Calculated properties

Crystal; Symmetry; Method; Result
Ca2ZrO4; Pbam; r2SCAN with the gap of HSE06, with independent particles; "film's extinction coefficient k at 193 nm 0.19; film's refractive index n at 193 nm 2.59"
PbHfO3; R-3; r2SCAN with the gap of HSE06, with independent particles; "film's extinction coefficient k at 193 nm 1.22; film's refractive index n at 193 nm 2.20"
SrAg4Ge2; Cmmm, No. 65; r2SCAN, with independent particles; "film's extinction coefficient k at 193 nm 1.58; film's refractive index n at 193 nm 1.05"
Ca2Ru3CuGe4; P-4m2, No. 115; r2SCAN, with independent particles; "film's extinction coefficient k at 193 nm 1.78; film's refractive index n at 193 nm 1.78"
ScW2B4; Immm, No. 71; r2SCAN, with independent particles; "film's extinction coefficient k at 193 nm 2.32; film's refractive index n at 193 nm 1.89; thickness for an optical density of 3 at 193 nm 46 nm"
CuFe2Se3; Pnma, No. 62; r2SCAN with the gap of HSE06, with independent particles; "film's extinction coefficient k at 193 nm 1.15; film's refractive index n at 193 nm 2.10"